Simulation summary

Pb2FeVO6 in Amm2
functional: r2SCAN+U
maximum on-site magnetic moment: 3.89 μB
μ_0M_s: 0.00 T
lowest energy among non-FM spin configurations, referenced to FM: -139.1 meV per magnetic atom

Cd4Zn2S5Te in P3m1, at 0.5 GPa
functional: DFT (PBE)
computed E<sub>g</sub>: 0.27 eV